1. CoIn₂IO₈ (#65): HSE06 computed energy gap 2.75 eV